According to HSE06 hybrid DFT, Si2As2O7 (space group P-1) has a theoretical least direct gap of 5.45 eV.
At the MACE-MPA-0 (machine-learned potential) level, paramontroseite VO2 (space group Pnma) (+2% biaxial strain in the (001) plane) (remark: doubtful: it relaxed to a cell whose proportions differ from the given one's by over 8%) shows a lowest optical phonon at the zone centre (negative if imaginary) of 68.90 cm⁻¹.
According to r2SCAN meta-GGA, the AgMgCl3(10-11) surface (space group #148) (10.7 Å thin film) has a theoretical band gap of 3.7 eV.
At the MACE-MPA-0 (machine-learned potential) level, FeMnGe (space group #59) (+1.6% (001) biaxial strain) shows a volume of 14 Å³ per atom.
At the r2SCAN meta-GGA level, In5Mg2Ca (space group #139) shows a states at the Fermi level of 0.38 per eV per atom.
According to r2SCAN+rVV10, Ba2LuInSe5 (space group Cmc21) (at 600 K) has a frequency below which heat is carried (50%) of 34 cm-1 and a frequency below which heat is carried (90%) of 88 cm-1.
At the r2SCAN meta-GGA level, Rh5SrAs2 (space group #71) shows a theoretical band gap of 0.0 eV.
At the r2SCAN+rVV10 level, BaAu2GeSe2S2 (space group C2) shows an energy above hull of 31 meV/atom, a cohesive energy of 3.99 eV/atom, a density of 6.57 g/cm³ and a formation energy with spin-orbit coupling of -0.799 eV/atom.
According to r2SCAN meta-GGA, Ca4SeS3 (space group #13) (at T = 600 K) has a lattice thermal conductivity (a) of 4.5 W/(m K), a lattice thermal conductivity (b) of 4.3 W/(m K) and a lattice thermal conductivity (c) of 4.6 W/(m K).
According to HSE06+SOC, mobile holes (h⁺) in CsSb2S4 (space group #2) has a Seebeck coefficient at 600 K (doping 1e+18 per cm³) of 646 μV/K, a Seebeck coefficient at 600 K (doping 1e+19 per cm³) of 449 μV/K, a Seebeck coefficient at 600 K (doping 1e+20 per cm³) of 257 μV/K and a Seebeck coefficient at 600 K (doping 1e+21 per cm³) of 87 μV/K.
According to r2SCAN meta-GGA, BaAg4In4 (space group P42/nmc) has a reflectance (450 nm) of 66 %, a reflectance (550 nm) of 67 %, a reflectance (633 nm) of 69 % and a reflectance (650 nm) of 69 %.
At the rVV10 level, C28H16N2 (space group #15) (+1.2% shear deformation between [010] and [001]) shows a theoretical smallest direct gap of 1.523 eV.
At the r2SCAN+D4 level, Bi3Hf4Te (space group #59) shows a bulk modulus of 42 GPa.
At the HSE06+SOC level, the Cd0.125Mg0.875Se0.875Te0.125/GaSb heterojunction, strained to GaSb (110) shows a hole barrier from the first layer into the second of -2.041 eV, a theoretical first layer's gap of 2.674 eV and a theoretical second layer's gap of 0.593 eV.
At the r2SCAN meta-GGA level, Ga2Rh2La (space group #139) shows a states at the Fermi level per eV per atom of its element (La 5d) of 0.71, a states at the Fermi level per eV per atom of its element (La 4f) of 0.072, a states at the Fermi level per eV per atom of its element (Rh 4d) of 0.24, a states at the Fermi level per eV per atom of its element (Ga 4s) of 0.047 and a states at the Fermi level per eV per atom of its element (Ga 4p) of 0.32.
At the r2SCAN+SOC level, 4H-germanium (remark: The undoped crystal's own electrons and holes change the coefficient by 10 μV/K or more up to 10¹⁸ per cm³ at 300 K, up to 10¹⁹ at 600 K and up to 10²⁰ at 900 K, and the second set's often at heavier doping and lower temperature too. Those values, of which some even have their sign reversed, hang on the gap, and on giving electrons and holes the same relaxation time. r2SCAN usually makes a gap too narrow) shows a undoped Seebeck coefficient (a, 300 K) of -228 μV/K, a undoped Seebeck coefficient (a, 600 K) of -204 μV/K, a undoped Seebeck coefficient (a, 900 K) of -194 μV/K and a undoped Seebeck coefficient (c, 900 K) of -126 μV/K.